crystal  space group  case  theory  remark  cleavage energy E_cl [J m-2]
Hf3 S8 Sn1  P2/m  2D sheet, number of layers: 1  r²SCAN+D3(BJ)  -  0.3
UO2F2  R-3m  sheet, 2 layers  rVV10+SOC  -  0.3
orthorhombic SiP2  Pnma  2D sheet, 3L  rVV10  -  0.4
Ir1 Ni3 Se8  P-3m1  2D sheet, 2L  r²SCAN+rVV10  -  0.6
Ca1 O3 Sn2  Pnma  2D sheet, number of layers: 1  LDA  -  0.3
O8 Re2 Zn1  P-3m1  2D sheet, number of layers: 1  SevenNet-l3i5+D3(BJ) (machine-learned potential)  -  0.4
I6 Li2 Te1  R-3  2D sheet, number of layers: 1  r²SCAN+rVV10+SOC  -  0.2
MgSnSi2O6  R3  sheet, 3 layers  SevenNet-l3i5+D3(BJ) (machine-learned potential)  -  0.3
S1 Sb4 Te5  Cm  2D sheet, 3L  HSE06+D3  -  0.3
Pb1 Se1 Te1 Zn1  P3m1  2D sheet, 2L  PET-OMat-S+D3(BJ) (machine-learned potential)  -  0.3
YbOBr  P4/nmm  sheet, 2 layers  HSE06+D3(BJ)  -  0.5
Ge2 S3 Sb1  P2_1/m  2D sheet, 2L  rVV10  -  0.5
Br6 Ca1 Pb2  C2/m  2D sheet, 2L  r²SCAN+rVV10  -  0.2
Ge2 Se1 Te1  Pmc2_1  2D sheet, 3L  r²SCAN+rVV10  doubtful: the cells may differ in a second way, such as a distortion that only some of them made, so their differences needn't come from the stated change  0.6
Hf3TiS4Se4  Pm  sheet, 1 layer  rVV10  -  0.4
Au1 Nb1 S3  P2_1/m  2D sheet, number of layers: 1  r²SCAN+D3(BJ)  -  0.5
Ga1 In3 Se4  Pm  2D sheet, 2L  r²SCAN+D3(BJ)  -  0.3
Ga2 Se1 Te1  C2/m  2D sheet, number of layers: 1  r²SCAN+rVV10  -  0.2
Se2 Te1  R-3m  2D sheet, number of layers: 1  r²SCAN+D3(BJ)  -  0.3
BSe  R-3m  sheet, 4 layers  r²SCAN+rVV10  -  0.3
Hf1 S2 Se2 Zr1  Cm  2D sheet, 3L  HSE06+D3  -  0.2
H6 Li2 O6 Pt1  P-3  2D sheet, 2L  LDA  -  1.4